Computed values

According to r²SCAN, trigonal Co2Mn (space group #164) has a C_V at 50 K of 9.9 J/(mol K), a C_V at 100 K of 36.9 J/(mol K), a C_V at 200 K of 61.2 J/(mol K), a C_V at 298 K of 68.1 J/(mol K), a C_V at 600 K of 73.2 J/(mol K) and a C_V at 1000 K of 74.1 J/(mol K).
At the r²SCAN level, triclinic O7S2Zn2 (space group #2) shows a C_V at 50 K of 38 J/(mol K), a C_V at 100 K of 90 J/(mol K), a C_V at 200 K of 151 J/(mol K), a C_V at 298 K of 188 J/(mol K), a C_V at 600 K of 241 J/(mol K) and a C_V at 1000 K of 261 J/(mol K).
At the r2SCAN+rVV10 level, hexagonal ClInK6Te4 (space group #186) shows a C_V at 50 K of 166 J/(mol K), a C_V at 100 K of 250 J/(mol K), a C_V at 200 K of 286 J/(mol K), a C_V at 298 K of 293 J/(mol K), a C_V at 600 K of 298 J/(mol K) and a C_V at 1000 K of 299 J/(mol K).
According to r²SCAN, fluorite-type Ga2Pt has a C_V at 50 K of 28.8 J/(mol K), a C_V at 100 K of 54.9 J/(mol K), a C_V at 200 K of 68.7 J/(mol K), a C_V at 298 K of 72.0 J/(mol K), a C_V at 600 K of 74.1 J/(mol K) and a C_V at 1000 K of 74.7 J/(mol K).